First-principles data

(010)-oriented C2H7FeO8P surface in P21/c, no. 14, H termination above O
functional: r²SCAN+U+rVV10
atom-projected moment m of the Fe atoms closest to the surface: 3.44 μ_B